| crystal | space group | theory | formation energy per atom [eV/atom] |
|---|---|---|---|
| Na2RbGd3S6 | C2/m, #12 | hybrid DFT (HSE06) | -2.0 |